Computed values

cobalt phosphosulfide (P21/c) by PET-OMat-S (machine-learned potential) -> volume of the unit cell 163.2 Å³, number of formula units Z 4
InSbS3 (Cmc21) by HSE06+D3 -> volume of the unit cell (20 atoms) 450.6 Å³, volume per atom 22.53 Å³
RbZr3Ir3Pt2AlAs3 (R3m) by r2SCAN meta-GGA -> volume of the unit cell (hexagonal axes, Z = 3) 785.1 Å³
Ru6MoCr (P-6m2) by DFT-LDA -> volume of the unit cell 105.2 Å³, number of formula units Z 1
Al4SbP3 (P-43m) by DFT (PBEsol) -> volume of the unit cell 179.6 Å³, number of formula units Z 1
Ga5N3Sb2 (R3m) by PET-OMAD-S (machine-learned potential) -> volume of the unit cell (hexagonal axes) 494.4 Å³, number of formula units Z 3, volume per atom 16.48 Å³
ordered PdGe0.5Si0.5 (P4mm) by mBEEF -> volume of the unit cell 58.51 Å³, number of atoms in the cell 4
Pt6IrFe (I4/mmm) by DFT (PBEsol) -> volume of the unit cell 232.5 Å³, number of formula units Z 2
NbTi3La4KO15 (P-3) by r2SCAN meta-GGA -> volume of the unit cell (Z = 2) 597.6 Å³
cobalt phosphoselenide (Pmn21) by r²SCAN+rVV10 -> volume of the unit cell (6 atoms) 88.38 Å³
GaSr2BaO4F (I4/mcm) by r2SCAN meta-GGA -> volume of the unit cell (Z = 4) 545.0 Å³
YHfSn (I4/mmm) by r2SCAN meta-GGA -> volume of the unit cell (Z = 4) 311.0 Å³
SbTaO4 (Cmc21) by r2SCAN meta-GGA -> volume of the unit cell (24 atoms) 331.7 Å³
ReMo2NbS8 (Imm2) by GFN1-xTB (tight binding) (remark: doubtful: it relaxed to a cell whose proportions differ from the given one's by over 8%) -> volume of the unit cell (Z = 2) 401.1 Å³
InLaSrO4 (I4mm) by TPSS -> volume of the unit cell 217.4 Å³, number of atoms in the cell 14
rutile-type ruthenium oxide by MACE-MPA-0 (machine-learned potential) -> volume of the unit cell 65.84 Å³, number of formula units Z 2